Q: What does r2SCAN+rVV10 give for lanthanum(III) selenide (Pnma)?
A: The bulk modulus is 65 GPa.

Q: What does DFT-r2SCAN give for YScAu2Ge2 (P3m1)?
A: The bulk modulus is 107 GPa.

Task: estimate the DFT-PBEsol result for Pr3SbTe2 (Immm).
Answer: bulk modulus 63 GPa

Task: estimate the DFT-r2SCAN result for Rh6Al2B (Fm-3m).
Answer: bulk modulus 236 GPa